DFT results

non-crystalline (B2O3)0.52(P2O5)0.22(Al2O3)0.18(Li2O)0.08 / r2SCAN with HSE06's shift (remark: a learned potential made the glass) / theoretical Tauc band gap 7.605 eV / refractive index n at λ = 633 nm 1.498
non-crystalline (HfO2)0.806(GeO2)0.094(Ta2O5)0.047(SiO2)0.052 / r2SCAN with HSE06's shift (remark: a learned potential made the glass) / theoretical Tauc band gap 5.164 eV / refractive index n at λ = 633 nm 2.049
amorphous Si54Al26B20 oxynitride with 35% N / r2SCAN with HSE06's shift (remark: a learned potential made the glass) / theoretical Tauc band gap 5.219 eV / refractive index n at λ = 633 nm 1.702
non-crystalline Ge37Te8Se55 (at.%) / r2SCAN with HSE06's shift (remark: a learned potential made the glass; this method failed a lab check: Tauc gap, between like materials) / theoretical Tauc band gap 1.060 eV
amorphous Si54B46 oxynitride with 39% N / r2SCAN with HSE06's shift (remark: a learned potential made the glass) / theoretical Tauc band gap 5.135 eV / refractive index n at λ = 633 nm 1.656
non-crystalline Ge28Te66Se6 (at.%) / r2SCAN with HSE06's shift (remark: a learned potential made the glass; this method failed a lab check: Tauc gap, between like materials) / theoretical Tauc band gap 0.524 eV
non-crystalline (ZrO2)0.503(HfO2)0.428(Sc2O3)0.07 / r2SCAN with HSE06's shift (remark: a learned potential made the glass) / theoretical Tauc band gap 5.236 eV / refractive index n at λ = 633 nm 2.140
non-crystalline (SiO2)0.67(K2O)0.117(CaO)0.212 / r2SCAN with HSE06's shift (remark: a learned potential made the glass) / theoretical Tauc band gap 6.214 eV / refractive index n at λ = 633 nm 1.541